Calculated properties

Compound	Space group	Case	Method	Remark	Defect formation enthalpy with the Fermi energy at midgap [eV]
AgNb(PO4)2	C2/m	point defect N_O, Wyckoff site 8j, x = 0.08, y = 0.26, z = 0.67, optimal growth conditions for forming the defect	r2SCAN with HSE06 band edges	further charges may be stable	3.25
K2TiO3	Cmcm	point defect Cr_Ti, growth conditions giving the lowest defect formation energy	r2SCAN with HSE06 band edges	-	0.21
AgBO2	Cc	point defect Be_B, reservoirs: phases into which the host would decompose	r2SCAN with HSE06 band edges	further charges may be stable	0.05
Cu2CdSiTeSe3	Cm	point defect N_Te, growth conditions giving the lowest defect formation energy	r2SCAN with HSE06 band edges	-	2.86
LaMg3Bi3	R-3	point defect C_Bi, growth conditions giving the lowest defect formation energy	r2SCAN+rVV10 with HSE06 band edges	-	2.30
ZrNBr	R-3m	interstitial N, in the growth that favours it most	r2SCAN+rVV10 with HSE06 band edges	further charges may be stable	4.16
Li4TaNb3O12	R3	point defect V_Ta, growth conditions giving the lowest defect formation energy	r2SCAN with HSE06 band edges	-	5.66
Ag2MgGeO4	I-4	Al on Mg's site, in equilibrium with the phases into which the crystal would decompose	r2SCAN with HSE06 band edges	further charges may be stable	-0.05